Computed values

RbEuPO4 (space group Pnma)
functional: DFT (r2SCAN)
net spin moment: 1.00 Bohr magnetons per atom

SrSnTe2 (space group R-3m)
functional: DFT (r2SCAN)
net spin moment: 0.00 Bohr magnetons per atom